crystal; space group; system; method; remark; result
Cs2SrPb2Se4; C2/m; -1.5% biaxial strain in the (001) plane, other dimensions held; DFT (PBEsol); doubtful; εs 12
CuNiSbS3; P212121; -; r2SCAN meta-GGA; -; "largest longitudinal piezoelectric stress constant 0.05 C/m²; largest longitudinal piezoelectric charge coefficient 1.4 pC/N; largest shear piezoelectric strain coefficient 8.4 pC/N; unsigned hydrostatic piezo coefficient dh 0.0 pC/N; maximum longitudinal piezoelectric voltage coefficient g33* 5.9 mV m/N; max. thickness-mode k² 0.0 %"
BaSr4Au2O8; I4/mmm; N_O center; r2SCAN with HSE06 band edges; -; "(+1/0) charge transition level above the VBM 1.20 eV; (+1/0) charge transition level below the CBM 1.82 eV; (0/−1) charge transition level above the VBM 2.25 eV; (0/−1) charge transition level below the CBM 0.77 eV"
C14H32B2MnO18; P-1; -; r2SCAN+rVV10 shifted to the HSE06 gap; -; "direct absorption edge (α = 1 μm⁻¹) 5.38 eV; calculated absorption onset relative to the band gap 1.87 eV; direct absorption edge (α = 10 μm⁻¹) 5.44 eV; α_dir(589 nm) 0.00 per μm; ideal solar cell efficiency η (thickness L = 0.5 μm, direct absorption) 0.4 %"
(10-1) HgCd3Nb4O14 surface; C2; -; r2SCAN meta-GGA; -; surface energy per unit area 0.9 J m⁻²
NbC; P63/mmc; -; r2SCAN meta-GGA; -; "plasma energy 3.94 eV; vF,rms 4.21 ×10⁵ m/s; ρ0λ product 14.1 ×10⁻¹⁶ Ω m²; minimum unscreened plasma frequency 3.66 eV; maximum plasma energy ħω_p 4.45 eV; ρ × λ (best axis) 11.5 ×10⁻¹⁶ Ω m²"
PdTe (10-10)/RhF3 (10-14) stack; -; -; r2SCAN+rVV10; this method failed a lab check: work of separation; work of separation (WoS) 1.34 J m⁻²
PbTi3O7; P21/m; interstitial O; HSE06 hybrid DFT; further charges may be stable; "(0/−2) charge transition level above the VBM 1.43 eV; (0/−2) charge transition level below the CBM 1.89 eV"
lautite (CuAsS); Pnma; dilute N_S center; r2SCAN meta-GGA; -; "dissolution enthalpy under solute-saturated conditions 1.24 eV; change in volume on solute incorporation -16.1 Å³ per solute atom"
YMg2Pd; Cmcm; -; r2SCAN meta-GGA; -; "elastic stiffness constant C11 86.3 GPa; elastic stiffness constant C12 54.3 GPa; elastic stiffness constant C13 55.8 GPa; elastic stiffness constant C22 110 GPa; elastic stiffness constant C23 38.9 GPa; elastic stiffness constant C33 87.6 GPa"
NiSbO2; C2221; -; MACE-MPA-0 (machine-learned potential); doubtful: it relaxed to a cell whose proportions differ from the given one's by over 8%; lowest zone-center optical phonon frequency (negative if imaginary) -94.62 cm-1
LiCaCuSiS4; I-4; -; r2SCAN meta-GGA; -; "hydrostatic piezoelectric strain constant 0.0 pC/N; maximum shear piezoelectric coefficient 48.1 pC/N; max. thickness-shear k² 13.4 %; thin-film sensor figure of merit (FOM) under substrate clamping 8.5 GV/m"